[r2SCAN+U] 2H-CuInO2 [P63/mmc]: volume of the conventional unit cell (Z = 2) = 109.6 Å³, volume per atom = 13.70 Å³
[r2SCAN+rVV10] PtSrSb [P-6m2]: volume of the conventional unit cell (Z = 3) = 239.8 Å³
[r2SCAN meta-GGA] Ni6AgCu [P-1]: volume of the conventional unit cell = 91.54 Å³, number of formula units Z = 1
[r2SCAN+rVV10] SnPO3F [Cc]: volume of the conventional unit cell = 342.7 Å³, number of formula units Z = 4
[r2SCAN meta-GGA] K3PO4 [Pmmn]: volume of the conventional unit cell = 265.3 Å³, number of atoms in the cell = 16
[r2SCAN+D3(BJ)] C14H14Cl2CdN2O [P-1]: volume of the conventional unit cell = 743.2 Å³, number of atoms in the cell = 68, volume per atom = 10.93 Å³
[AM05] NaCd3 [Pm-3m]: volume of the conventional unit cell (Z = 1) = 87.69 Å³
[MACE-MPA-0+D3(BJ) (machine-learned potential)] BiSbSe3 [R3m]: volume of the conventional unit cell (hexagonal axes, Z = 3) = 409.3 Å³
[r2SCAN meta-GGA] DyCeS3 [P2_1/m]: volume of the conventional unit cell (Z = 8) = 937.2 Å³
[r2SCAN meta-GGA] Ni2As3 [R-3c]: volume of the conventional unit cell (hexagonal axes, 30 atoms) = 470.7 Å³
[EAM (force field)] Al5CuPtAg [Cmcm]: volume of the conventional unit cell = 498.2 Å³, number of atoms in the cell = 32
[r2SCAN+U] PtNiO3 [C2/m]: volume of the conventional unit cell (20 atoms) = 231.2 Å³
[rigid-ion Morse (force field)] ZnSrO2 [P3_121]: volume of the conventional unit cell (Z = 3) = 185.5 Å³
[PET-OMAD-S (machine-learned potential)] VTa2N3 [P-6]: volume of the conventional unit cell (Z = 1) = 63.18 Å³, volume per atom = 10.53 Å³
[r2SCAN+rVV10] HgIn2SiTe4 [I-42m]: volume of the conventional unit cell (16 atoms) = 489.0 Å³
[MACE-MPA-0 (machine-learned potential)] AlFeBi2O6 [R3]: volume of the conventional unit cell (hexagonal axes, Z = 3) = 370.7 Å³